monoclinic MgWO4 by r²SCAN => nearest neighbours (W–O) 1.79 Å, nearest neighbours (Mg–O) 2.05 Å
tetragonal CoRh8 [I4/mmm, No. 139] by r²SCAN => nearest neighbours (Rh–Rh) 2.63 Å, nearest neighbours (Co–Rh) 2.65 Å
cubic TiMnRuSb [F-43m, No. 216] by r²SCAN => nearest neighbours (Mn–Sb) 2.66 Å, nearest neighbours (Ti–Mn) 2.66 Å, nearest neighbours (Ti–Ru) 2.66 Å
monoclinic Sr2NbN3 [C2/c, No. 15] by r²SCAN => nearest neighbours (Nb–N) 1.94 Å, nearest neighbours (Sr–N) 2.49 Å
hexagonal YCo3Zn2 [P6/mmm, No. 191] by r²SCAN => nearest neighbours (Co–Zn) 2.50 Å, nearest neighbours (Y–Zn) 2.89 Å
monoclinic Tl3Bi2NpTe6 [C2/m, No. 12] by r2SCAN+rVV10 => nearest neighbours (Bi–Te) 3.14 Å, nearest neighbours (Np–Te) 3.16 Å, nearest neighbours (Tl–Te) 3.41 Å
Hf2ZrPt4Sb4 [I-42m] by r²SCAN => nearest neighbours (Hf–Pt) 2.69 Å, nearest neighbours (Zr–Pt) 2.69 Å, nearest neighbours (Pt–Sb) 2.70 Å
orthorhombic TlO(OH) [Pmn21, No. 31] by r²SCAN => nearest neighbours (O–H) 1.01 Å, nearest neighbours (Tl–O) 2.21 Å
Y2AgIn2 [Amm2] by r²SCAN => nearest neighbours (Ag–In) 2.78 Å, nearest neighbours (Y–Ag) 3.17 Å, nearest neighbours (Y–In) 3.20 Å
tetragonal Hf2SnSb3 [P-4m2, No. 115] by r²SCAN => nearest neighbours (Sn–Sb) 2.87 Å, nearest neighbours (Hf–Sb) 3.02 Å
hexagonal SrCo3Ga2 [P6/mmm, No. 191] by r²SCAN => nearest neighbours (Co–Ga) 2.46 Å, nearest neighbours (Sr–Ga) 3.14 Å
tetragonal BaCuFeCmO5 [P4mm, No. 99] by r2SCAN+U => nearest neighbours (Fe–O) 1.84 Å, nearest neighbours (Cu–O) 1.97 Å, nearest neighbours (Cm–O) 2.45 Å, nearest neighbours (Ba–O) 2.78 Å
orthorhombic Sr2MgAl2 [Immm, No. 71] by r²SCAN => nearest neighbours (Al–Al) 2.84 Å, nearest neighbours (Mg–Al) 2.90 Å, nearest neighbours (Sr–Al) 3.48 Å
tetragonal Ba2CuS2Br2 [I4/mmm, No. 139] by r2SCAN+rVV10 => nearest neighbours (Cu–S) 2.32 Å, nearest neighbours (Ba–S) 3.16 Å, nearest neighbours (Cu–Br) 3.25 Å
orthorhombic CsDyMgTe3 [Cmcm, No. 63] by r2SCAN+rVV10 => nearest neighbours (Mg–Te) 2.75 Å, nearest neighbours (Dy–Te) 3.10 Å, nearest neighbours (Cs–Te) 3.81 Å
tetragonal Ta5Cr4Rh [P4/mmm, No. 123] by r²SCAN => nearest neighbours (Ta–Cr) 2.62 Å, nearest neighbours (Ta–Rh) 2.76 Å